Calculations on Ni$_2$Ru in Immm, orthorhombic with OFR2 yield a unit-cell volume of 68.70 Å³, a number of atoms in the cell of 6 and a volume per atom of 11.45 Å³.
With LDA, we obtain for YMn2PbSi in I4mm (remark: not the ground state) a volume of the conventional unit cell (10 atoms) of 173.2 Å³.
Calculations on tantalum phosphide in I4$_1$md, tetragonal with r²SCAN yield a cell volume of 125.8 Å³ and a number of formula units Z of 4.
Calculations on CaPtAl$_3$ in Pnma, orthorhombic with r²SCAN yield a volume of the unit cell of 386.6 Å³ and a number of formula units Z of 4.
Calculations on Mg$_2$LaHgP$_3$ in P6$_3$/mmc, hexagonal with r²SCAN yield a cell volume (14 atoms) of 337.3 Å³.
Calculations on Gd$_3$Ni$_6$Ga$_2$ in Im$\bar{3}$m, cubic with PBE+U yield a cell volume V (Z = 4) of 718.1 Å³ and a volume per atom of 16.32 Å³.
Calculations on delafossite CuTaN2 in R-3m with r²SCAN yield a cell volume V (hexagonal axes) of 148.4 Å³ and a number of formula units Z of 3.
Calculations on cesium tetrafluoroaluminate in P4/mmm, tetragonal with PET-OMat-S+D3(BJ) (machine-learned potential) yield a unit cell volume (Z = 1) of 91.94 Å³ and a volume per atom of 15.32 Å³.
Calculations on Mg$_2$HgCd$_3$S$_3$Te$_3$ in P31m, trigonal with HSE06 yield a unit cell volume of 353.8 Å³ and a number of atoms in the cell of 12.
Calculations on L10 AuCu in P4/mmm, tetragonal with GGA-PBEsol yield a volume of the unit cell (2 atoms) of 28.49 Å³ and a volume per atom of 14.25 Å³.
Calculations on Si$_2$NCl$_5$ in P$\bar{1}$, triclinic with r²SCAN+D4 yield a conventional cell volume (16 atoms) of 411.0 Å³.
With r²SCAN, we obtain for CaBe$_2$P$_2$ in P$\bar{3}$m1, trigonal a cell volume (Z = 1) of 80.10 Å³ and a volume per atom of 16.02 Å³.
Calculations on NbMoS2Se2 in Pm with GFN1-xTB (tight binding) yield a unit cell volume of 102.9 Å³ and a number of formula units Z of 1.
With r²SCAN, we obtain for CaMgNbN$_3$ in C2, monoclinic a unit-cell volume of 336.2 Å³ and a number of atoms in the cell of 24.
Calculations on TiWTaC$_3$ in P3m1, trigonal with MACE-MPA-0 (machine-learned potential) yield a cell volume (6 atoms) of 63.31 Å³.
With GGA-PBEsol, we obtain for Ta$_3$SbN$_4$O$_4$ in Cm, monoclinic a cell volume V (Z = 2) of 326.2 Å³ and a volume per atom of 13.59 Å³.
Calculations on ordered InGa$_{0.5}$Al$_{0.5}$O$_3$ in R3, rhombohedral with GGA-PBEsol yield a conventional cell volume (hexagonal axes, 30 atoms) of 324.6 Å³ and a volume per atom of 10.82 Å³.
Calculations on NaCa$_6$Ni$_3$O$_{12}$ in R32, rhombohedral with r²SCAN yield a unit-cell volume (hexagonal axes, Z = 3) of 751.1 Å³.
With r²SCAN, we obtain for Hg$_4$Cd$_6$S$_9$ in C2, monoclinic a cell volume V of 984.2 Å³, a number of formula units Z of 2 and a volume per atom of 25.90 Å³.
With optB88-vdW, we obtain for MoNi in Pmma, orthorhombic a volume of the conventional unit cell (Z = 2) of 52.53 Å³.
Calculations on Au$_9$InSn$_2$ in P$\bar{6}$m2, hexagonal with GGA-PBEsol yield a unit-cell volume of 241.6 Å³ and a number of formula units Z of 1.
With MACE-MPA-0+D3(BJ) (machine-learned potential), we obtain for cadmium chloride in R$\bar{3}$m, rhombohedral a volume of the conventional unit cell (hexagonal axes) of 222.7 Å³ and a number of formula units Z of 3.
With MACE-MPA-0 (machine-learned potential), we obtain for TiRuO$_3$ in R$\bar{3}$, rhombohedral (remark: doubtful: it relaxed to a cell whose proportions differ from the given one's by over 8%) a unit cell volume (hexagonal axes, Z = 6) of 320.1 Å³.
Calculations on Ge$_3$Sn$_4$ in C2/m, monoclinic with MACE-MPA-0 (machine-learned potential) yield a cell volume V of 361.2 Å³ and a number of formula units Z of 2.